Calculated properties

RbMnBr$_3$ in P6$_3$cm, hexagonal by r2SCAN+U+rVV10 shifted to the HSE06 gap → energy at which direct absorption first reaches 1 per micrometre 4.79 eV, computed offset of the absorption onset above the band gap 0.05 eV, energy at which direct absorption first reaches 10 per micrometre 4.95 eV, direct optical absorption coefficient α at λ = 589 nm 0.00 per μm, ideal solar cell efficiency for a 0.5 μm thick absorber with direct absorption only 0.0 %
FrBi(SeO$_4$)$_2$ in R-3, rhombohedral by r2SCAN shifted to the HSE06 gap + spin-orbit coupling → energy at which direct absorption first reaches 1 per micrometre 4.38 eV, computed offset of the absorption onset above the band gap 0.03 eV, energy at which direct absorption first reaches 10 per micrometre 4.53 eV, direct optical absorption coefficient α at λ = 589 nm 0.00 per μm, ideal solar cell efficiency for a 0.5 μm thick absorber with direct absorption only 0.0 %
CaWO$_4$ in I4$_1$/a, tetragonal by r2SCAN shifted to the HSE06 gap → energy at which direct absorption first reaches 1 per micrometre 5.89 eV, computed offset of the absorption onset above the band gap 0.19 eV, energy at which direct absorption first reaches 10 per micrometre 6.17 eV, direct optical absorption coefficient α at λ = 589 nm 0.00 per μm, ideal solar cell efficiency for a 0.5 μm thick absorber with direct absorption only 0.0 %
BaHfF$_6$ in R-3m, rhombohedral by r2SCAN shifted to the HSE06 gap → energy at which direct absorption first reaches 1 per micrometre 9.74 eV, computed offset of the absorption onset above the band gap 0.44 eV, energy at which direct absorption first reaches 10 per micrometre 9.88 eV, direct optical absorption coefficient α at λ = 589 nm 0.00 per μm, ideal solar cell efficiency for a 0.5 μm thick absorber with direct absorption only 0.0 %
Rb2FeIF6 in I4/mmm by r2SCAN+U shifted to the HSE06 gap → energy at which direct absorption first reaches 1 per micrometre 3.55 eV, computed offset of the absorption onset above the band gap 0.32 eV, direct optical absorption coefficient α at λ = 589 nm 0.00 per μm, ideal solar cell efficiency for a 0.5 μm thick absorber with direct absorption only 1.2 %
C$_{11}$H$_{17}$NO in C2, monoclinic by r2SCAN+rVV10 shifted to the HSE06 gap → energy at which direct absorption first reaches 1 per micrometre 5.20 eV, computed offset of the absorption onset above the band gap 0.16 eV, energy at which direct absorption first reaches 10 per micrometre 5.81 eV, direct optical absorption coefficient α at λ = 589 nm 0.00 per μm, ideal solar cell efficiency for a 0.5 μm thick absorber with direct absorption only 0.0 %
KSrInCl$_6$ in P-31c, trigonal by r2SCAN+rVV10 shifted to the HSE06 gap → energy at which direct absorption first reaches 1 per micrometre 5.35 eV, computed offset of the absorption onset above the band gap 0.05 eV, energy at which direct absorption first reaches 10 per micrometre 5.63 eV, direct optical absorption coefficient α at λ = 589 nm 0.00 per μm, ideal solar cell efficiency for a 0.5 μm thick absorber with direct absorption only 0.0 %
Na2BaSi2O6 in P21 by r2SCAN shifted to the HSE06 gap → energy at which direct absorption first reaches 1 per micrometre 6.67 eV, computed offset of the absorption onset above the band gap 0.60 eV, energy at which direct absorption first reaches 10 per micrometre 7.45 eV, direct optical absorption coefficient α at λ = 589 nm 0.00 per μm, ideal solar cell efficiency for a 0.5 μm thick absorber with direct absorption only 0.0 %
HfSnO4 in I41/a by r2SCAN shifted to the HSE06 gap → energy at which direct absorption first reaches 1 per micrometre 4.93 eV, computed offset of the absorption onset above the band gap 0.06 eV, energy at which direct absorption first reaches 10 per micrometre 5.51 eV, direct optical absorption coefficient α at λ = 589 nm 0.00 per μm, ideal solar cell efficiency for a 0.5 μm thick absorber with direct absorption only 0.0 %
Ba2MgFe2B2P4O18 in P-1 by r2SCAN+U shifted to the HSE06 gap → energy at which direct absorption first reaches 1 per micrometre 5.83 eV, computed offset of the absorption onset above the band gap 1.50 eV, energy at which direct absorption first reaches 10 per micrometre 7.25 eV, direct optical absorption coefficient α at λ = 589 nm 0.00 per μm, ideal solar cell efficiency for a 0.5 μm thick absorber with direct absorption only 0.0 %
K3PmSm2O6 in C2/m by r2SCAN shifted to the HSE06 gap (remark: 4f levels left out) → energy at which direct absorption first reaches 1 per micrometre 5.36 eV, computed offset of the absorption onset above the band gap 0.10 eV, energy at which direct absorption first reaches 10 per micrometre 5.55 eV, direct optical absorption coefficient α at λ = 589 nm 0.00 per μm, ideal solar cell efficiency for a 0.5 μm thick absorber with direct absorption only 0.0 %
Na$_2$LiIrH$_6$ in P-3m1, trigonal by r2SCAN shifted to the HSE06 gap + spin-orbit coupling → energy at which direct absorption first reaches 1 per micrometre 4.95 eV, computed offset of the absorption onset above the band gap 0.64 eV, energy at which direct absorption first reaches 10 per micrometre 5.95 eV, direct optical absorption coefficient α at λ = 589 nm 0.00 per μm, ideal solar cell efficiency for a 0.5 μm thick absorber with direct absorption only 0.0 %
CaPbSiO5 in C2/c by r2SCAN shifted to the HSE06 gap → energy at which direct absorption first reaches 1 per micrometre 3.94 eV, computed offset of the absorption onset above the band gap 0.61 eV, energy at which direct absorption first reaches 10 per micrometre 4.50 eV, direct optical absorption coefficient α at λ = 589 nm 0.00 per μm, ideal solar cell efficiency for a 0.5 μm thick absorber with direct absorption only 0.1 %
Gd$_2$ZrO$_5$ in Cmcm, orthorhombic by r2SCAN shifted to the HSE06 gap → energy at which direct absorption first reaches 1 per micrometre 5.86 eV, computed offset of the absorption onset above the band gap 0.37 eV, energy at which direct absorption first reaches 10 per micrometre 6.35 eV, direct optical absorption coefficient α at λ = 589 nm 0.00 per μm, ideal solar cell efficiency for a 0.5 μm thick absorber with direct absorption only 0.0 %
RbMgCl3 in P63/mmc by r2SCAN+rVV10 shifted to the HSE06 gap → energy at which direct absorption first reaches 1 per micrometre 6.86 eV, computed offset of the absorption onset above the band gap 0.42 eV, energy at which direct absorption first reaches 10 per micrometre 7.64 eV, direct optical absorption coefficient α at λ = 589 nm 0.00 per μm, ideal solar cell efficiency for a 0.5 μm thick absorber with direct absorption only 0.0 %
α-Na$_2$CO$_3$ by r2SCAN shifted to the HSE06 gap → energy at which direct absorption first reaches 1 per micrometre 6.93 eV, computed offset of the absorption onset above the band gap 1.80 eV, energy at which direct absorption first reaches 10 per micrometre 7.85 eV, direct optical absorption coefficient α at λ = 589 nm 0.00 per μm, ideal solar cell efficiency for a 0.5 μm thick absorber with direct absorption only 0.0 %
C6H10BF4N3O2 in P21 by r2SCAN+rVV10 shifted to the HSE06 gap → energy at which direct absorption first reaches 1 per micrometre 5.97 eV, computed offset of the absorption onset above the band gap 0.00 eV, energy at which direct absorption first reaches 10 per micrometre 6.04 eV, direct optical absorption coefficient α at λ = 589 nm 0.00 per μm, ideal solar cell efficiency for a 0.5 μm thick absorber with direct absorption only 0.0 %
BaPr$_2$PtO$_5$ in P4/mbm, tetragonal by r2SCAN shifted to the HSE06 gap (remark: 4f levels left out) → energy at which direct absorption first reaches 1 per micrometre 3.92 eV, computed offset of the absorption onset above the band gap 0.22 eV, energy at which direct absorption first reaches 10 per micrometre 4.19 eV, direct optical absorption coefficient α at λ = 589 nm 0.00 per μm, ideal solar cell efficiency for a 0.5 μm thick absorber with direct absorption only 0.1 %
C$_3$H$_4$N$_2$OS in P2$_1$/c, monoclinic by r2SCAN+rVV10 shifted to the HSE06 gap → energy at which direct absorption first reaches 1 per micrometre 4.95 eV, computed offset of the absorption onset above the band gap 0.10 eV, energy at which direct absorption first reaches 10 per micrometre 4.99 eV, direct optical absorption coefficient α at λ = 589 nm 0.00 per μm, ideal solar cell efficiency for a 0.5 μm thick absorber with direct absorption only 0.0 %
SrI2·2H2O in C2/c by r2SCAN shifted to the HSE06 gap → energy at which direct absorption first reaches 1 per micrometre 4.56 eV, computed offset of the absorption onset above the band gap 0.20 eV, energy at which direct absorption first reaches 10 per micrometre 5.42 eV, direct optical absorption coefficient α at λ = 589 nm 0.00 per μm, ideal solar cell efficiency for a 0.5 μm thick absorber with direct absorption only 0.0 %
C7H12N2O6 in P21 by r2SCAN+rVV10 shifted to the HSE06 gap → energy at which direct absorption first reaches 1 per micrometre 4.17 eV, computed offset of the absorption onset above the band gap 0.28 eV, energy at which direct absorption first reaches 10 per micrometre 4.23 eV, direct optical absorption coefficient α at λ = 589 nm 0.00 per μm, ideal solar cell efficiency for a 0.5 μm thick absorber with direct absorption only 0.0 %
davidlloydite (Zn$_3$(AsO$_4$)$_2$·4H$_2$O) by r2SCAN shifted to the HSE06 gap → energy at which direct absorption first reaches 1 per micrometre 5.54 eV, computed offset of the absorption onset above the band gap 0.34 eV, energy at which direct absorption first reaches 10 per micrometre 6.09 eV, direct optical absorption coefficient α at λ = 589 nm 0.00 per μm, ideal solar cell efficiency for a 0.5 μm thick absorber with direct absorption only 0.0 %
Li$_3$LaTe$_3$ in R-3, rhombohedral by r2SCAN+rVV10 shifted to the HSE06 gap → energy at which direct absorption first reaches 1 per micrometre 2.96 eV, computed offset of the absorption onset above the band gap 0.39 eV, energy at which direct absorption first reaches 10 per micrometre 3.12 eV, direct optical absorption coefficient α at λ = 589 nm 0.00 per μm, ideal solar cell efficiency for a 0.5 μm thick absorber with direct absorption only 4.5 %
NaCrAs$_2$O$_7$ in C2, monoclinic by r2SCAN+U shifted to the HSE06 gap → energy at which direct absorption first reaches 1 per micrometre 4.73 eV, computed offset of the absorption onset above the band gap 0.16 eV, energy at which direct absorption first reaches 10 per micrometre 5.76 eV, direct optical absorption coefficient α at λ = 589 nm 0.00 per μm, ideal solar cell efficiency for a 0.5 μm thick absorber with direct absorption only 0.0 %